First-principles data

DFT-HSE06 predicts that ordered Na0.5Li0.5NbO3 [R3, no. 146] (remark: doubtful: it includes the strain energy of another functional's geometry) has an enthalpy of mixing ΔH_mix from the R-3 end members LiNbO3 and NaNbO3 of 9.250 meV per atom.